Computed values

[GGA-PBE] Rh3EuB2 (P6/mmm): total spin moment = 6.88 μB per formula unit
[r²SCAN] Co2LiO4 (P2/m): total spin moment = 0.00 μB per formula unit
[LDA] Ni3Fe2 (C2/m): total spin moment = 6.91 μB per formula unit
[rVV10] MnPbBr4 (P2/m) (remark: another spin order may be lower): total spin moment = 5.00 μB per formula unit
[r²SCAN] Hf2TiC2 (C2/m): total spin moment = 0.00 μB per formula unit
[GGA-PBEsol] RuPrBa2O6 (P4/mmm) (remark: another spin order may be lower): total spin moment = 2.66 μB per formula unit
[r²SCAN] La3OsSi2 (Pnma): total spin moment = 0.00 μB per formula unit
[r²SCAN] HfMg3Sc12 (P4/mmm): total spin moment = 0.00 μB per formula unit
[GGA-PBEsol] In2V3TiSi2 (P3m1): total spin moment = 0.12 μB per formula unit
[r²SCAN] Al3CoWTi (Amm2) (remark: another spin order may be lower): total spin moment = 1.14 μB per formula unit
[r2SCAN+rVV10] UNbO6H2 (Cm): total spin moment = 0.00 μB per formula unit
[GGA-PBEsol] Ni3Mn2 (C2/m) (remark: doubtful; another spin order may be lower): total spin moment = 1.47 μB per formula unit
[r²SCAN] GaCrMg14 (P-6m2): total spin moment = 0.00 μB per formula unit
[HSE12s] La2CoSn (Pnma) (remark: another spin order may be lower): total spin moment = 0.92 μB per formula unit
[r²SCAN] Nb8Si (P4bm): total spin moment = 0.00 μB per formula unit
[r2SCAN+rVV10] Co10NbTa (C2/m) (remark: another spin order may be lower): total spin moment = 12.84 μB per formula unit
[r²SCAN] Sr2GeO3 (P1): total spin moment = 0.00 μB per formula unit
[PBEsol+SOC] europium hydride bromide (EuHBr) (P4/nmm): total spin moment = 6.96 μB per formula unit
[BEEF-vdW] USbSe (P4/nmm): total spin moment = 2.70 μB per formula unit
[r²SCAN] cubic rubidium trifluorocadmate: total spin moment = 0.00 μB per formula unit
[r²SCAN] Mn2CoPt (P4/mmm): total spin moment = 9.20 μB per formula unit
[HSE06+D3] TiSc2Sb2S8 (C2/m): total spin moment = 0.00 μB per formula unit
[r²SCAN] Pd6FeMn (Fm-3m) (remark: another spin order may be lower): total spin moment = 9.45 μB per formula unit
[r2SCAN+rVV10] Co2CaSrO5 (Pmmm) (remark: other calculations of this phase find no net moment): total spin moment = 5.28 μB per formula unit
[r²SCAN] CuMn12Lu10C18 (I-43m) (remark: the magnetic order is undecided): total spin moment = 0.94 μB per formula unit
[r2SCAN+U] RbSrPuBr6 (P-31c): total spin moment = 5.00 μB per formula unit
[GGA-PBEsol] GaIn3Fe2Se8 (C2) (remark: another spin order may be lower): total spin moment = 8.00 μB per formula unit
[WC] nickelous carbonate (NiCO3) (R-3c): total spin moment = 0.00 μB per formula unit
[r²SCAN] NiMn2SrAs2 (P2/c): total spin moment = 0.00 μB per formula unit
[r²SCAN] BiNi6Sb5 (P-62m): total spin moment = 0.00 μB per formula unit
[r2SCAN+rVV10] BeGa2Te4 (I-4): total spin moment = 0.00 μB per formula unit
[r2SCAN+rVV10] Bi2SeS2 (Pnma): total spin moment = 0.00 μB per formula unit